compound & space group & case & method & remark & result \\
\hline
orthorhombic CdBe$_2$Se$_3$ & No. 43 & selenium on the cadmium site, optimal growth conditions for forming the defect & r2SCAN with HSE06 band edges & further charges may be stable & E$_f$(q = +2, E$_F$ = E$_{VBM}$) 0.62 eV; E$_f$(q = +1, E$_F$ = E$_{VBM}$) 0.89 eV; E$_f$(q = 0, E$_F$ = E$_{VBM}$) 1.62 eV; E$_f$(q = -1, E$_F$ = E$_{VBM}$) 3.51 eV; E$_f$(q = -2, E$_F$ = E$_{VBM}$) 5.24 eV \\
orthorhombic Ba$_3$AlF$_9$ & No. 62 & hydrogen interstitial defect, optimal growth conditions for forming the defect & r2SCAN with HSE06 band edges & - & E$_f$(q = +1, E$_F$ = E$_{VBM}$) -3.32 eV; E$_f$(q = 0, E$_F$ = E$_{VBM}$) 3.26 eV; E$_f$(q = -1, E$_F$ = E$_{VBM}$) 8.35 eV \\
Cs3Bi2Br9 & P-3m1 & Pb on Bi's site, in the growth that favours it most & r2SCAN+rVV10 with HSE06 band edges & - & E$_f$(q = +1, E$_F$ = E$_{VBM}$) 1.00 eV; E$_f$(q = 0, E$_F$ = E$_{VBM}$) 1.05 eV; E$_f$(q = -1, E$_F$ = E$_{VBM}$) 2.25 eV \\
monoclinic Sr$_3$ScP$_3$ & No. 14 & vacant phosphorus site, site 4e, (x, y, z) = (0.38, 0.08, 0.66), μ limit with the lowest defect E$_{form}$ & r2SCAN+rVV10 with HSE06 band edges & - & E$_f$(q = +3, E$_F$ = E$_{VBM}$) -1.65 eV; E$_f$(q = +2, E$_F$ = E$_{VBM}$) -1.56 eV; E$_f$(q = +1, E$_F$ = E$_{VBM}$) -0.44 eV; E$_f$(q = 0, E$_F$ = E$_{VBM}$) 1.80 eV \\
MgSnN2 & Pna21 & Sn on N's site, site 4a at 0.09 0.13 0.38, in equilibrium with the phases into which the crystal would decompose & r2SCAN with HSE06 band edges & further charges may be stable & E$_f$(q = +1, E$_F$ = E$_{VBM}$) 3.55 eV; E$_f$(q = -1, E$_F$ = E$_{VBM}$) 7.92 eV \\
double perovskite Sr$_2$YSbO$_6$ & - & zirconium substitutional on yttrium, optimal growth conditions for forming the defect & r2SCAN with HSE06 band edges & further charges may be stable & E$_f$(q = +1, E$_F$ = E$_{VBM}$) -3.13 eV \\
ScAlCO & P63mc & Pr on Sc's site, in the growth that favours it most & r2SCAN with HSE06 band edges & - & E$_f$(q = +1, E$_F$ = E$_{VBM}$) 1.36 eV; E$_f$(q = 0, E$_F$ = E$_{VBM}$) 1.14 eV \\
monoclinic CoP$_2$ & No. 14 & nitrogen substitutional on phosphorus, site 4e, (x, y, z) = (0.16, 0.13, 0.82), μ limit with the lowest defect E$_{form}$ & r2SCAN with HSE06 band edges & further charges may be stable & E$_f$(q = 0, E$_F$ = E$_{VBM}$) 2.47 eV \\
orthorhombic ZnSb & No. 61 & nitrogen substitutional on antimony, optimal growth conditions for forming the defect & r2SCAN with HSE06 band edges & - & E$_f$(q = 0, E$_F$ = E$_{VBM}$) 2.83 eV; E$_f$(q = -1, E$_F$ = E$_{VBM}$) 3.19 eV; E$_f$(q = -2, E$_F$ = E$_{VBM}$) 3.23 eV; E$_f$(q = -3, E$_F$ = E$_{VBM}$) 3.95 eV; E$_f$(q = -4, E$_F$ = E$_{VBM}$) 4.93 eV \\
monoclinic Ca$_4$Al$_2$Si$_2$O$_{11}$ & No. 5 & lithium substitutional on calcium, Wyckoff position 2a at (0, 0, 0), chemical potentials most favourable to the defect & r2SCAN with HSE06 band edges & further charges may be stable & E$_f$(q = +1, E$_F$ = E$_{VBM}$) 2.49 eV; E$_f$(q = 0, E$_F$ = E$_{VBM}$) 1.66 eV; E$_f$(q = -1, E$_F$ = E$_{VBM}$) 3.08 eV \\
SbOF3 & P-1 & F vacancy, site 2i at 0.4 0.13 0.27, in equilibrium with the phases into which the crystal would decompose & r2SCAN+rVV10 with HSE06 band edges & - & E$_f$(q = +1, E$_F$ = E$_{VBM}$) -1.51 eV; E$_f$(q = 0, E$_F$ = E$_{VBM}$) 1.47 eV; E$_f$(q = -1, E$_F$ = E$_{VBM}$) 4.68 eV \\
trigonal Li$_3$DySb$_2$ & No. 164 & magnesium substitutional on dysprosium, optimal growth conditions for forming the defect & r2SCAN with HSE06 band edges & - & E$_f$(q = 0, E$_F$ = E$_{VBM}$) 0.50 eV; E$_f$(q = -1, E$_F$ = E$_{VBM}$) 0.50 eV \\
orthorhombic CaAlO(BO$_3$) & No. 37 & vacant oxygen site, position 8d, fractional coordinates 0.15, 0.37, 0.73, growth limit with the lowest E$_{form}$ for this defect & r2SCAN with HSE06 band edges & further charges may be stable; From another starting structure this defect rearranged the whole cell, so a lower form exists, its energies are upper limits, and its levels may be wrong & E$_f$(q = +2, E$_F$ = E$_{VBM}$) -5.27 eV; E$_f$(q = +1, E$_F$ = E$_{VBM}$) -1.50 eV; E$_f$(q = 0, E$_F$ = E$_{VBM}$) 1.86 eV \\
tetragonal AgCuCdSiSe$_4$ & No. 82 & vacant silver site, optimal growth conditions for forming the defect & r2SCAN with HSE06 band edges & - & E$_f$(q = 0, E$_F$ = E$_{VBM}$) 0.88 eV; E$_f$(q = -1, E$_F$ = E$_{VBM}$) 0.96 eV \\
AgZnInSe3 & Cm & Sm on Ag's site, in the growth that favours it most & r2SCAN+rVV10 with HSE06 band edges & further charges may be stable & E$_f$(q = +2, E$_F$ = E$_{VBM}$) 1.18 eV; E$_f$(q = +1, E$_F$ = E$_{VBM}$) 2.07 eV; E$_f$(q = 0, E$_F$ = E$_{VBM}$) 3.01 eV \\
cubic ZnRh$_2$Se$_4$ & No. 227 & thulium substitutional on zinc, optimal growth conditions for forming the defect & r2SCAN with HSE06 band edges & further charges may be stable & E$_f$(q = +1, E$_F$ = E$_{VBM}$) 1.00 eV; E$_f$(q = 0, E$_F$ = E$_{VBM}$) 2.32 eV \\
tetragonal BaPr$_2$Sc$_2$O$_7$ & No. 136 & zirconium substitutional on scandium, optimal growth conditions for forming the defect & r2SCAN with HSE06 band edges & further charges may be stable & E$_f$(q = +1, E$_F$ = E$_{VBM}$) -4.06 eV \\
tetragonal YAgTe$_2$ & No. 113 & yttrium on the silver site, optimal growth conditions for forming the defect & r2SCAN+rVV10 with HSE06 band edges & - & E$_f$(q = +2, E$_F$ = E$_{VBM}$) 0.37 eV; E$_f$(q = +1, E$_F$ = E$_{VBM}$) 1.37 eV; E$_f$(q = 0, E$_F$ = E$_{VBM}$) 2.64 eV; E$_f$(q = -1, E$_F$ = E$_{VBM}$) 4.37 eV \\
MgTa2O6 & P42/mnm & Li on Mg's site, in the growth that favours it most & r2SCAN with HSE06 band edges & further charges may be stable & E$_f$(q = -1, E$_F$ = E$_{VBM}$) 2.46 eV \\
BiB2O4F & P32 & interstitial F, in the growth that favours it most & r2SCAN with HSE06 band edges & - & E$_f$(q = 0, E$_F$ = E$_{VBM}$) 3.10 eV; E$_f$(q = -1, E$_F$ = E$_{VBM}$) 4.34 eV \\
orthorhombic Ba$_2$Sn & No. 62 & indium substitutional on tin, optimal growth conditions for forming the defect & r2SCAN with HSE06 band edges & - & E$_f$(q = +2, E$_F$ = E$_{VBM}$) 0.65 eV; E$_f$(q = +1, E$_F$ = E$_{VBM}$) 0.17 eV; E$_f$(q = 0, E$_F$ = E$_{VBM}$) 0.21 eV; E$_f$(q = -1, E$_F$ = E$_{VBM}$) 0.51 eV \\
triclinic Ag$_6$Mo$_{10}$O$_{33}$ & No. 2 & neodymium substitutional on silver, 2i site at (0.16, 0.48, 0.21), in equilibrium with the host's decomposition products & r2SCAN with HSE06 band edges & further charges may be stable & E$_f$(q = +2, E$_F$ = E$_{VBM}$) -2.79 eV; E$_f$(q = +1, E$_F$ = E$_{VBM}$) -0.67 eV \\
tetragonal Ga$_2$GeSe & No. 122 & vacant germanium site, optimal growth conditions for forming the defect & r2SCAN with HSE06 band edges & further charges may be stable & E$_f$(q = +2, E$_F$ = E$_{VBM}$) 1.80 eV; E$_f$(q = +1, E$_F$ = E$_{VBM}$) 2.11 eV; E$_f$(q = 0, E$_F$ = E$_{VBM}$) 2.16 eV; E$_f$(q = -1, E$_F$ = E$_{VBM}$) 2.88 eV; E$_f$(q = -2, E$_F$ = E$_{VBM}$) 3.30 eV \\
SrZr(PO4)2 & P-1 & Mn on Zr's site, in the growth that favours it most & r2SCAN with HSE06 band edges & further charges may be stable & E$_f$(q = -1, E$_F$ = E$_{VBM}$) 3.86 eV; E$_f$(q = -2, E$_F$ = E$_{VBM}$) 7.47 eV \\